Computed values

strontium mercury germanide (Sr2HgGe) (Pm-3m) was studied in LDA, where its cell volume equals 437.8 Å³ and its number of atoms in the cell equals 16. Within r2SCAN+rVV10, WOF3 (Cmcm) is found to have a cell volume of 246.4 Å³ and a number of atoms in the cell of 20. barium palladium oxide (BaPdO3) (C2/m) was studied in PBEsol, where its cell volume equals 292.3 Å³ and its number of atoms in the cell equals 20. full-Heusler Ru2TiGe was studied in r2SCAN+D3, where its cell volume equals 217.3 Å³, its number of formula units Z equals 4 and its volume per atom equals 13.58 Å³. Within WC, PdAuSiSb (P3m1) is found to have a cell volume (4 atoms) of 78.33 Å³. NbSi2C3 (I-4m2) was studied in r2SCAN, where its cell volume equals 140.0 Å³ and its number of atoms in the cell equals 12. LiCd2InTeSe3 (Cm) was studied in r2SCAN, where its cell volume (16 atoms) equals 466.2 Å³. PbCdSn2S4 (C2/m) was studied in LDA, where its cell volume (Z = 2) equals 366.3 Å³. yttrium lutetium silicide (YLuSi2) (Pm) was studied in HISS, where its cell volume equals 82.79 Å³ and its number of formula units Z equals 1. the Mn-Cu-Zn compound MnCu2Zn (Pmn21) was studied in r2SCAN, where its cell volume (Z = 2) equals 102.5 Å³ and its volume per atom equals 12.81 Å³. the Zr-In-Al compound Zr2InAl (P4/mmm) was studied in HISS, where its cell volume equals 81.83 Å³ and its number of formula units Z equals 1. Within PET-OMat-S (machine-learned potential), the Ir-Rh-Co compound Ir2RhCo9 (P-62m) is found to have a cell volume of 143.9 Å³ and a number of formula units Z of 1. dhcp aluminum (P63/mmc) was studied in PBEsol, where its cell volume equals 65.21 Å³ and its number of atoms in the cell equals 4. Within EAM (force field), the Fe-Pt-Ni compound FePtNi2 (F-43m) is found to have a cell volume (Z = 4) of 184.8 Å³. the V-W-Pt compound V6WPt (I4/mmm) was studied in r2SCAN-L, where its cell volume (Z = 2) equals 220.8 Å³. tantalum nickel boride (Ta8Ni7B6) (R-3) was studied in r2SCAN, where its cell volume (hexagonal axes) equals 764.8 Å³ and its number of formula units Z equals 3. Mg2Hg3STe4 (R3m) was studied in PET-OMat-S (machine-learned potential), where its cell volume (hexagonal axes) equals 1017 Å³ and its number of atoms in the cell equals 30. Within HISS, the Ir-Co compound IrCo (Fddd) is found to have a cell volume of 213.8 Å³ and a number of formula units Z of 8. Within r2SCAN+D3(BJ), Sc2Sb2S3Te3 (R-3m) is found to have a cell volume (hexagonal axes, 30 atoms) of 800.7 Å³. cadmium magnesium sulfide (CdMg6S7) (R3m) was studied in r2SCAN, where its cell volume (hexagonal axes, Z = 3) equals 968.9 Å³. Within r2SCAN, zinc selenite (ZnSeO3) (Pnma) is found to have a cell volume (Z = 4) of 229.2 Å³. gallium(III) sulfide (Ga2S3) (C2/c) was studied in r2SCAN, where its cell volume equals 454.4 Å³ and its number of atoms in the cell equals 20. MnGaSe3 (Pnma) was studied in r2SCAN, where its cell volume (Z = 4) equals 491.0 Å³. Within HSE06, the Mg-Pd-Au-Zn compound Mg3PdAu5Zn3 (Imm2) is found to have a cell volume (24 atoms) of 393.4 Å³ and a volume per atom of 16.39 Å³.